Calculations on Ni3Ga2Al intermetallic (space group P4/mmm) with r2SCAN-L yield a cell volume V of 71.89 Å³ and a number of formula units Z of 1.
Calculations on Au2GeS3 (space group Cc) with vdW-DF-C09 yield a cell volume V of 510.3 Å³, a number of atoms in the cell of 24 and a volume per atom of 21.26 Å³.
With r2SCAN, we obtain for CaZn2AlSi (space group I4mm) a cell volume V (Z = 2) of 185.3 Å³.
Calculations on Lu8CNO6 (space group Fm-3m) with r2SCAN yield a unit cell volume (64 atoms) of 833.5 Å³ and a volume per atom of 13.02 Å³.
With MACE-MPA-0+D3(BJ) (machine-learned potential), we obtain for fluorite-type strontium dichloride a volume of the unit cell of 336.6 Å³ and a number of atoms in the cell of 12.
With r2SCAN+rVV10, we obtain for copper tantalum selenide (Cu2Ta2Se5) (space group P2_1) a volume of the unit cell of 1596 Å³ and a number of formula units Z of 8.
With r2SCAN, we obtain for titanium platinum aluminum nitride (Ti6PtAlN2) (space group Fm-3m) a unit cell volume (Z = 4) of 550.0 Å³.
Calculations on Cs2Sn2Cl3Br3 (space group P-4m2) with PBE yield a unit cell volume of 383.7 Å³ and a number of formula units Z of 1.
With r2SCAN, we obtain for Ba2Ni2Cu intermetallic (space group Cmce) a unit cell volume of 458.4 Å³, a number of atoms in the cell of 20 and a volume per atom of 22.92 Å³.
Calculations on lithium palladium silicide (Li3PdSi) (space group P2_13) with r2SCAN+rVV10 yield a conventional cell volume (Z = 4) of 282.8 Å³ and a volume per atom of 14.14 Å³.
Calculations on CaAuCd3 intermetallic (space group I4mm) with PBEsol yield a conventional cell volume (10 atoms) of 232.2 Å³.
With r2SCAN, we obtain for titanium vanadium carbide (Ti2V2C3) (space group R3m) a volume of the conventional unit cell (hexagonal axes, Z = 3) of 223.4 Å³.
Calculations on potassium iridium silicide (KIrSi) (space group P4/nmm) with r2SCAN+rVV10 yield a conventional cell volume (Z = 2) of 138.3 Å³ and a volume per atom of 23.05 Å³.
Calculations on MgTaNbO6 (space group Cm) with r2SCAN0 yield a conventional cell volume (Z = 4) of 404.3 Å³.
Calculations on HoThCo4 intermetallic (space group F-43m) with r2SCAN yield a unit cell volume (Z = 4) of 373.2 Å³.
Calculations on lanthanum copper germanide (LaCu3Ge) (space group Cmcm) with r2SCAN+rVV10 yield a unit cell volume (20 atoms) of 348.8 Å³.
Calculations on MgCd2HgS4 (space group I-42m) with PBEsol yield a unit cell volume of 388.3 Å³ and a number of formula units Z of 2.
With r2SCAN+rVV10, we obtain for Ge3Te2S (space group P-3m1) a unit cell volume (6 atoms) of 142.5 Å³.
With r2SCAN, we obtain for chalcopyrite CuAlS2 (space group I-42d) a unit cell volume (Z = 4) of 293.9 Å³ and a volume per atom of 18.37 Å³.
With PBEsol, we obtain for sodium thallium niobium oxide (Na2TlNbO4) (space group I-42m) a cell volume V (Z = 2) of 261.4 Å³ and a volume per atom of 16.34 Å³.
Calculations on Nb3W3Mo3MnFe2 (space group Imm2) with HSE06 (remark: doubtful) yield a unit cell volume of 374.0 Å³, a number of atoms in the cell of 24 and a volume per atom of 15.58 Å³.
With PBE, we obtain for indium gallium nitride (InGaN2) (space group C2/m) a volume of the unit cell of 90.95 Å³ and a number of formula units Z of 2.
With SevenNet-0 (machine-learned potential), we obtain for hafnium aluminum carbide (Hf6AlC7) (space group R-3m) a cell volume (hexagonal axes, Z = 3) of 513.0 Å³.
Calculations on Li2MnFeO4 (space group I-4m2) with r2SCAN+U yield a volume of the conventional unit cell of 142.7 Å³ and a number of formula units Z of 2.
Calculations on BaCu(TeO3)2 (space group C2/c) with r2SCAN yield a unit cell volume (40 atoms) of 714.0 Å³.
With r2SCAN+D3(BJ), we obtain for Sn2PtS4Se2 (space group C2/m) a unit-cell volume (Z = 2) of 410.7 Å³ and a volume per atom of 22.81 Å³.
With HSE06+D3, we obtain for GdNi intermetallic (space group Cmcm) a unit-cell volume of 153.1 Å³ and a number of formula units Z of 4.
Calculations on 2H-CuGaO2 (space group P63/mmc) with AM05 yield a cell volume of 87.71 Å³ and a number of atoms in the cell of 8.
Calculations on AcAs (space group Fm-3m) with r2SCAN yield a unit-cell volume (8 atoms) of 267.5 Å³ and a volume per atom of 33.44 Å³.
Calculations on Ag4Au5Cu (space group P2/m) with HISS yield a cell volume V (10 atoms) of 170.1 Å³.
With PBEsol, we obtain for In4P3Sb (space group I-42m) a cell volume of 438.1 Å³ and a number of formula units Z of 2.
With PBEsol, we obtain for chalcopyrite silver aluminium diselenide (space group I-42d) a unit cell volume of 385.5 Å³ and a number of atoms in the cell of 16.